Calculated properties

V2O3(SeO3)2 in P2_1/c, Mo_V, site 4e at 0.04 0.17 0.43 by r2SCAN+rVV10 with HSE06 band edges => emission width at 300 K (hole capture at charge 0) 0.47 eV